Computed values

FeMoO4 (space group Cmcm) by PBEsol (remark: other calculations of this phase find no net moment) → magnetic moment 4.00 μB/formula unit
rhombohedral KGdSe2 (space group R-3m, no. 166) by r2SCAN+rVV10 → magnetic moment 0.00 μB/formula unit
hexagonal La3Sc2Ge3 (space group P63/mcm, no. 193) by r2SCAN → magnetic moment 2.7 μB/formula unit
tetragonal GeTeS (space group I4/mmm, no. 139) by r2SCAN+rVV10 → magnetic moment 0.00 μB/formula unit
hexagonal TiMoGe4 (space group P6222, no. 180) by r2SCAN → magnetic moment 0.00 μB/formula unit
monoclinic WSeS (space group Pm, no. 6) by vdW-DF3-opt2 → magnetic moment 0.00 μB/formula unit
K2SnH6 (space group Fm-3m) by r2SCAN → magnetic moment 0.00 μB/formula unit
hexagonal V2SbTe2 (space group P63/mmc, no. 194) by r2SCAN (remark: another spin order may be lower) → magnetic moment 3.22 μB/formula unit
cubic Cd4B6O13 (space group I-43m, no. 217) by r2SCAN → magnetic moment 0.00 μB/formula unit
orthorhombic YSiHBrF3 (space group Cmcm, no. 63) by r2SCAN → magnetic moment 0.00 μB/formula unit
trigonal BaMoAsO6 (space group P312, no. 149) by r2SCAN+SOC (remark: other calculations of this phase find no net moment) → magnetic moment 0.99 μB/formula unit
Sr3CdV4O12 (space group P4/mmm) by r2SCAN → magnetic moment 0.00 μB/formula unit